DFT results

W6Mn23 in P1
functional: r2SCAN
remark: the magnetic order is undecided
total spin moment: 8.29 μB per formula unit

cubic Gd$_{4}$MgIr in F-43m
functional: r2SCAN
net magnetic moment per formula unit: 0.05 μB

trigonal V$_{2}$TeSe$_{6}$ in P-31m
functional: LDA
remark: another spin order may be lower
total spin moment per formula unit: 2.12 μB

In3AlP4 in I-42m
functional: r2SCAN
net magnetic moment: 0.00 μB/formula unit

SmCo9Si2 in I41/amd
functional: r2SCAN
remark: 4f moments left out
net magnetic moment per formula unit: 12.79 μB

Li2FeSiO4 in P-42c
functional: r2SCAN+U
total magnetic moment: 0.00 μB/formula unit

monoclinic Mg$_{2}$Nb$_{2}$O$_{7}$ in C2/m
functional: r2SCAN
total spin moment: 0.00 μB/formula unit

monoclinic In(NH$_{3}$)$_{2}$F$_{3}$ in C2/m
functional: r2SCAN+rVV10
total magnetic moment: 0.00 μB per formula unit